Ca4AgIn (P2_1/m) by r²SCAN → N(E_F) 0.67 per eV per atom
Y2ScInN4 (Cmmm) by SevenNet-l3i5 (machine-learned potential) → E_form -1.24 eV per atom
BaSi7N10 (Pc), holes by r2SCAN + SOC → thermopower S with 1e+18 carriers/cm³ at 300 K 659 μV K⁻¹, thermopower S with 1e+19 carriers/cm³ at 300 K 461 μV K⁻¹, thermopower S with 1e+20 carriers/cm³ at 300 K 268 μV K⁻¹, thermopower S with 1e+21 carriers/cm³ at 300 K 96 μV K⁻¹
PbSrPBr (R3m) by HSE → volume per atom 32.1 Å³ per atom
AgAl2O2(AsO4) (C2/c) by r²SCAN → shortest As–O bond length 1.67 Å, shortest Al–O bond length 1.77 Å, shortest Ag–O bond length 2.40 Å
K2HoWO4(PO4) (Ibca) by r²SCAN → ⟨q_Bader⟩(K) 0.89 e, ⟨q_Bader⟩(Ho) 2.29 e, ⟨q_Bader⟩(W) 2.92 e, ⟨q_Bader⟩(P) 3.87 e, ⟨q_Bader⟩(O) -1.36 e
K3ScSi2O7 (P6_3/mmc) by r²SCAN → G 59.3 GPa, modulus of elasticity 149 GPa, Poisson coefficient 0.26, ρ 2.93 g/cm³, bulk modulus −V(∂P/∂V) 102 GPa, A_U 0.27
ZrMn2Ni9 (P4/mmm) by r²SCAN → dip position in the reflection spectrum 720 nm, dip reflectivity R_dip 55 %
C8H24Cl2S2Sb2Sn (P21/c) by r2SCAN+rVV10 → zz component of the S electric-field-gradient tensor in its principal axis system 18.6 ×10²¹ V/m², S quadrupolar asymmetry parameter η_Q 0.47, abs(C_Q) for S 31.2 MHz, maximum sulfur nuclear quadrupole resonance (NQR) frequency 16.2 MHz, zz component of the Cl electric-field-gradient tensor in its principal axis system 9.25 ×10²¹ V/m², Cl quadrupolar asymmetry parameter η_Q 0.25
PbGeSeO6 (P312), uniaxial strain ε = -0.75% along [0001] by HSE → calculated E_gap 3.30 eV
SnSb2Te4 (R-3m), Mn substituting for Sb (Mn_Sb), 1 out of 8 by r2SCAN+rVV10 → lattice constant a 4.295 Å, unit-cell edge length c 41.65 Å, mean distance between the dopant and its 6 nearest neighbours 2.951 Å, volumetric strain based on volume per atom -2.733 %
AgRuTeO6 (P-31c), at 300 kelvin by r²SCAN → cubic anharmonic force as a percentage of the harmonic force at classical thermal displacements 15, Γ_4ph as a percentage of Γ_total for heat-carrying phonons 16, coherence contribution to lattice thermal conductivity in percent 4
Ti2SnO6 (P-31m), vacant Sn site (Va_Sn) by r2SCAN with HSE06 band edges → number of unpaired electrons (q = +2) 0.00, number of unpaired electrons (q = +1) 1, number of unpaired electrons (q = 0) 2, number of unpaired electrons (q = -4) 0.00
Mn3Rh (Immm) by r²SCAN → ε_1 at 633 nm 5.4, ε_2 at 633 nm 33
AuIrS2 (P2/c) by r²SCAN → m_h at 21° to [001] 0.15 m_e, m_h* at 16° from [101] 0.93 m_e, effective hole mass parallel to b 1.1 m_e
LuCoI (P-3m1) by r2SCAN+rVV10 → saturation magnetization 0.17 T, spin polarization at the Fermi level -18 %
Sn2GeSe3 (Immm) by HSE → calculated E_gap 0.00 eV
LaMg11Rh (C2/m) by r²SCAN (remark: metallic, and in good metals electrons carry most of the heat) → bulk-to-shear modulus ratio 1.82, compressional wave velocity 5.27 km/s, transverse speed of sound 2.97 km/s, mean sound velocity v_m 3.30 km/s, T_Debye 348 K, minimum lattice thermal conductivity κ_min 0.78 W/m·K
Ga2TeSe2 (I4_1md), native Te interstitial (Te_i), growth conditions giving the lowest defect formation energy by r2SCAN+rVV10 with HSE06 band edges (remark: further charges may be stable) → defect formation enthalpy with the Fermi energy at midgap 1.14 eV
CaBiZnO2(AsO4) (Pnma) by r2SCAN+U, scaled to measurement → photoluminescence (PL) emission energy of divalent manganese from r2SCAN with a Hubbard U correction 1.61 eV
OsGe (P2_13) by r²SCAN (remark: without LO-TO splitting) → highest Γ-point phonon frequency 311 1/cm
Tl3Mg2US6 (C2/m) by r²SCAN → sulfur 3p occupation number per atom 4.8, centroid of the occupied S 3p PDOS (E_VBM = 0) -2.05 eV
KCoRhF6 (P312) by r2SCAN+U → ⟨q_Bader⟩(K) 0.92 e, ⟨q_Bader⟩(Co) 1.55 e, ⟨q_Bader⟩(Rh) 1.66 e, ⟨q_Bader⟩(F) -0.69 e
GdGa (Cmcm) by r²SCAN → slope of ln(magnetic moment) vs. ln(volume) -0.08, bulk modulus −V(∂P/∂V) 66.1 GPa
Cu6Sn5 (C2/c) by GGA-PBEsol → transition temperature T_c calculated with μ* set to 0.10 0.12 K, transition temperature T_c calculated with μ* set to 0.16 0.00 K
Ca3Ge2N2 (P2_1/m) by r²SCAN → ε_1 at 633 nm 8.5, ε_2 at 633 nm 2.5
NiPt7Si4 (P-42m) by r²SCAN → incompressibility 218 GPa
Ta2O5 (Pmmn) by r²SCAN → energy above hull (E_hull) 14 meV atom⁻¹, cohesive energy (E_coh) 7.38 eV per atom, ρ 7.59 g/cm³, ΔH_f (incl. SOC) -3.072 eV per atom [experiment: Ta2O5 (orthorhombic): density 8.02 g/cm³ (theoretical density); Ta2O5 (phase not stated): cohesive energy 7.16 eV per atom (atomization enthalpy at 298 K, from measured heats, thermochemical cycle), formation enthalpy -489 kcal/mol (298 K)]
LaPd4CuGa2 (R-3m) by r²SCAN → 400–700 nm absorption cross section per volume of a sphere in water in the small-particle limit 24 μm²/μm³, 700–1350 nm absorption cross section per volume of a sphere in water in the small-particle limit 3.8 μm²/μm³
Zr3TiN4 (R-3m) by r²SCAN → elastic stiffness C11 471 GPa, elastic stiffness C12 144 GPa, elastic stiffness C13 180 GPa, elastic stiffness C33 447 GPa, elastic stiffness C44 191 GPa, elastic stiffness C14 -35.9 GPa
CaPt2ZnAl (I-4m2) by r²SCAN → zz component of the Ca electric-field-gradient tensor in its principal axis system 3.07 ×10²¹ V/m², Ca quadrupolar asymmetry parameter η_Q 0.00, abs(C_Q) for Ca 3.03 MHz, maximum calcium nuclear quadrupole resonance (NQR) frequency 0.649 MHz, zz component of the Zn electric-field-gradient tensor in its principal axis system 1.19 ×10²¹ V/m², Zn quadrupolar asymmetry parameter η_Q 0.00
Ag2CdSnS4 (Pc) by r2SCAN+rVV10 → average electron effective mass 0.15 m_e